Calculated properties

Task: estimate the PBEsol+DMFT result for ZrMoSe3Te (P3m1) (at 4 GPa).
Answer: electronic specific heat coefficient C_el/T 6.096 mJ/(mol K²)

Task: estimate the PBEsol+DMFT result for La2CoSi (R3m).
Answer: electronic specific heat coefficient C_el/T 12.244 mJ/(mol K²)

Task: estimate the PBEsol+DMFT result for the (100) facet of VAu (P21/m) (slab thickness = 5.5 Å).
Answer: electronic specific heat coefficient C_el/T 7.990 mJ/(mol K²)

Q: What does PBEsol+DMFT give for V2S3Te (P3m1) (constrained to the Ge2S3Te lattice)?
A: The electronic specific heat coefficient C_el/T is 43.956 mJ/(mol K²).